DFT results

| formula | space group | functional | result |
|---|---|---|---|
| BeLi₂Cl₄ | I4̄2m, #121 | r2SCAN meta-GGA | cell volume 303.4 Å³; number of formula units Z 2 |
| Cu₂CoMnTe₄ | P4̄2m, #111 | r2SCAN meta-GGA | volume of the unit cell (8 atoms) 198.7 Å³; volume per atom 24.84 Å³ |
| Y3Ru | Pnma | r2SCAN meta-GGA | unit cell volume (Z = 4) 429.8 Å³ |
| AuTi₄SiC₂ | P6̄m2, #187 | DFT (PBEsol) | unit cell volume 104.4 Å³; number of formula units Z 1; volume per atom 13.05 Å³ |
| Sr2Au2ZnSi5 | Amm2 | r²SCAN+SOC | cell volume V 392.5 Å³; number of atoms in the cell 20 |
| CuInO2 | R3m | SevenNet-0 (machine-learned potential) | unit-cell volume (hexagonal axes) 170.3 Å³; number of formula units Z 3 |
| CuCdGe₂P₃As | P1, #1 | DFT (PBEsol) | cell volume V 166.9 Å³; number of formula units Z 1; volume per atom 20.86 Å³ |
| indium sulphide | Fddd, #70 | HSE06 hybrid DFT | cell volume V 1846 Å³; number of atoms in the cell 80 |